{"formula": "Rb2CrBr2Cl2", "sg": "Cmce", "xc": "r²SCAN+rVV10 fit to orders", "magnon bandwidth by the fit to orders [meV]": 122, "Curie-Weiss temperature by the fit to orders [K]": 474}
{"formula": "NaCr5Se8", "sg": "C2/m", "xc": "r²SCAN fit to orders", "magnon bandwidth by the fit to orders [meV]": 106, "Curie-Weiss temperature by the fit to orders [K]": 414}
{"formula": "CsV(SO4)2", "sg": "P-3", "xc": "r²SCAN+U fit to orders", "magnon bandwidth by the fit to orders [meV]": 2, "Curie-Weiss temperature by the fit to orders [K]": 4}
{"formula": "CoCrF6", "sg": "P21/c", "xc": "r²SCAN+U fit to orders", "magnon bandwidth by the fit to orders [meV]": 55, "Curie-Weiss temperature by the fit to orders [K]": -345, "magnon speed by the fit to orders [km/s]": 10.4, "mean-field Néel temperature by the fit to orders [K]": 371}